Sr2MnBr6 (P21/c) by r2SCAN+U+rVV10 shifted to the HSE06 gap => refractive index na at 589 nm 1.91, refractive index at 589 nm normal to the ab plane 1.92, refractive index n along [010] at λ = 589 nm 1.93
tetragonal Tl2ZnPdF6 (P4/mmm, No. 123) by r2SCAN shifted to the HSE06 gap => index of refraction at 589 nm for light polarized perpendicular to the c-axis 2.02, real part of the refractive index for E ∥ c at 589 nm 1.85
orthorhombic Cs2CuBr4 (Pnma, No. 62) by r2SCAN+rVV10 shifted to the HSE06 gap => refractive index na at 589 nm 1.97, refractive index n along [010] at λ = 589 nm 1.78, real part of the refractive index for E ∥ c at 589 nm 2.01
monoclinic K2Pb3Br8 (C2/m, No. 12) by r2SCAN+rVV10 shifted to the HSE06 gap => index of refraction at 589 nm along a principal axis tilted 4° from a 2.00, refractive index (589 nm, nearly ⊥ ab plane) 2.01, refractive index n along [010] at λ = 589 nm 2.02
monoclinic Cu2Al6O5(BO3)4 (Cm, No. 8) by r2SCAN shifted to the HSE06 gap => refractive index na at 589 nm 1.59, refractive index at 589 nm normal to the ab plane 1.59, refractive index n along [010] at λ = 589 nm 1.64
triclinic CrP2O7 (P-1, No. 2) by r2SCAN+U shifted to the HSE06 gap => 589 nm refractive index along an indicatrix axis inclined at 39° to b 1.67, index of refraction at 589 nm along a principal axis tilted 6° from a 1.72, index of refraction at 589 nm for light polarized 51° from the c-axis 1.76
trigonal RbTlMo2O8 (P-3m1, No. 164) by r2SCAN shifted to the HSE06 gap => index of refraction at 589 nm for light polarized perpendicular to the c-axis 1.87, real part of the refractive index for E ∥ c at 589 nm 1.90
triclinic CdNp4O12 (P-1, No. 2) by r2SCAN shifted to the HSE06 gap => 589 nm refractive index along an indicatrix axis inclined at 46° to b 2.09, index of refraction at 589 nm for light polarized 5° from the c-axis 2.17, index of refraction at 589 nm along a principal axis tilted 22° from a 2.22
trigonal RbDySnCl6 (P312, No. 149) by r2SCAN+rVV10 shifted to the HSE06 gap => index of refraction at 589 nm for light polarized perpendicular to the c-axis 1.85, real part of the refractive index for E ∥ c at 589 nm 1.79
monoclinic Rb2ReCl4F2 (C2/m, No. 12) by r2SCAN+rVV10 shifted to the HSE06 gap => index of refraction at 589 nm along a principal axis tilted 50° from a 1.67, index of refraction at 589 nm for light polarized 39° from the c-axis 1.84, refractive index at 589 nm nearly normal to the ac plane 1.86
trigonal KAl(SeO4)2 (P-3, No. 147) by r2SCAN shifted to the HSE06 gap => index of refraction at 589 nm for light polarized perpendicular to the c-axis 1.67, real part of the refractive index for E ∥ c at 589 nm 1.66
trigonal RbInGa2Cl8 (P-3, No. 147) by r2SCAN+rVV10 shifted to the HSE06 gap => index of refraction at 589 nm for light polarized perpendicular to the c-axis 1.76, real part of the refractive index for E ∥ c at 589 nm 1.80
trigonal Rb3CeNb2O8 (P-3m1, No. 164) by r2SCAN+U shifted to the HSE06 gap => index of refraction at 589 nm for light polarized perpendicular to the c-axis 1.76, real part of the refractive index for E ∥ c at 589 nm 1.81
triclinic Na4NiTeO6 (P-1, No. 2) by r2SCAN+U shifted to the HSE06 gap => refractive index at 589 nm nearly normal to the ac plane 1.75, index of refraction at 589 nm for light polarized 7° from the c-axis 1.80, index of refraction at 589 nm along a principal axis tilted 8° from a 1.81
α-ZnP2O6 (C2/c) by r2SCAN shifted to the HSE06 gap => index of refraction at 589 nm for light polarized 5° from the c-axis 1.63, refractive index n along [010] at λ = 589 nm 1.66, n(589 nm) nearly ⊥ bc 1.67; vs experiment: ZnP2O6 (amorphous): refractive index 1.526 (at 546.1 nm)
monoclinic BaUTiO6 (P21/c, No. 14) by r2SCAN shifted to the HSE06 gap with spin–orbit coupling => refractive index n along [010] at λ = 589 nm 2.00, index of refraction at 589 nm for light polarized 25° from the c-axis 2.03, index of refraction at 589 nm along a principal axis tilted 11° from a 2.09
orthorhombic BiAlO3 (Pcca, No. 54) by r2SCAN shifted to the HSE06 gap => refractive index na at 589 nm 2.17, refractive index n along [010] at λ = 589 nm 2.13, real part of the refractive index for E ∥ c at 589 nm 2.10
monoclinic CsSbS6 (P21/c, No. 14) by r2SCAN+rVV10 shifted to the HSE06 gap => refractive index n along [010] at λ = 589 nm 2.38, index of refraction at 589 nm along a principal axis tilted 36° from a 2.64, index of refraction at 589 nm for light polarized 17° from the c-axis 2.80
triclinic C12H12FNO3 (P-1, No. 2) by r2SCAN+rVV10 shifted to the HSE06 gap => 589 nm refractive index along an indicatrix axis inclined at 33° to b 1.52, index of refraction at 589 nm along a principal axis tilted 33° from a 1.86, index of refraction at 589 nm along a principal axis tilted 57° from a 2.27
tetragonal Ba3Fe2O6 (I4/mmm, No. 139) by r2SCAN+U shifted to the HSE06 gap => index of refraction at 589 nm for light polarized perpendicular to the c-axis 2.17, real part of the refractive index for E ∥ c at 589 nm 2.11
Ba3MgNb2O9 (P-3m1) by r2SCAN shifted to the HSE06 gap => index of refraction at 589 nm for light polarized perpendicular to the c-axis 2.16, real part of the refractive index for E ∥ c at 589 nm 2.13
tetragonal K3PtF7 (P4/mbm, No. 127) by r2SCAN shifted to the HSE06 gap => index of refraction at 589 nm for light polarized perpendicular to the c-axis 1.54, real part of the refractive index for E ∥ c at 589 nm 1.56
trigonal CsLiPdF6 (P312, No. 149) by r2SCAN shifted to the HSE06 gap => index of refraction at 589 nm for light polarized perpendicular to the c-axis 1.60, real part of the refractive index for E ∥ c at 589 nm 1.59
C4HN5 (P21/c) by r2SCAN+rVV10 shifted to the HSE06 gap => refractive index n along [010] at λ = 589 nm 1.59, index of refraction at 589 nm along a principal axis tilted 11° from a 1.87, index of refraction at 589 nm for light polarized 15° from the c-axis 2.03